DFT results

At the HSE06 level, Ga3O3N (space group R-3m) shows a cell volume V (hexagonal axes, Z = 6) of 430.1 Å³ and a volume per atom of 10.24 Å³. According to r²SCAN, CuPF4 (space group R-3m, #166) has a cell volume V (hexagonal axes) of 216.2 Å³ and a number of formula units Z of 3. At the r²SCAN level, GaAl2B2As5 (space group Imm2) shows a volume of the conventional unit cell of 378.6 Å³ and a number of formula units Z of 2. According to WC, Pb4S3Se (space group Pmmm, #47) has a unit cell volume of 215.2 Å³, a number of formula units Z of 1 and a volume per atom of 26.90 Å³. According to r²SCAN, Co4NiBe3GeSi (space group R3m, #160) has a volume of the conventional unit cell (hexagonal axes) of 288.9 Å³ and a number of atoms in the cell of 30. According to r²SCAN, Pt2Nb4N3 (space group R-3m) has a unit cell volume (hexagonal axes) of 338.9 Å³ and a number of atoms in the cell of 27. At the PET-OMAD-S (machine-learned potential) level, V3NbN4 (space group I4/mmm, #139) shows a conventional cell volume (16 atoms) of 144.8 Å³. According to r2SCAN+rVV10, Sc5GeTe5 (space group C2/m) has a unit cell volume of 576.8 Å³ and a number of atoms in the cell of 22. At the r²SCAN level, G-phase Sc6Co16Si7 shows a unit-cell volume (116 atoms) of 1466 Å³ and a volume per atom of 12.64 Å³. According to r²SCAN, Bi3SbSeTe5 (space group Imm2) has a unit cell volume of 655.9 Å³, a number of formula units Z of 2 and a volume per atom of 32.80 Å³. At the GGA-PBEsol level, Na2Zn2CS (space group P4mm, #99) shows a cell volume (Z = 1) of 98.47 Å³. At the HSE06+D3 level, C3NH5Br (space group P-1, #2) shows a unit-cell volume of 216.1 Å³ and a number of atoms in the cell of 20. At the r2SCAN+rVV10 level, PdInTe4 (space group C2/m, #12) shows a volume of the unit cell (12 atoms) of 328.0 Å³ and a volume per atom of 27.33 Å³. At the optPBE-vdW level, Pt2CuGa (space group Cmmm, #65) shows a cell volume of 116.9 Å³ and a number of formula units Z of 2. At the HSE06 level, In6MoO12 (space group R-3, #148) shows a volume of the unit cell (hexagonal axes, 57 atoms) of 697.1 Å³. At the GGA-PBEsol level, titanium trialuminide (TiAl3) (space group Pmmm, #47) shows a unit cell volume (4 atoms) of 63.81 Å³.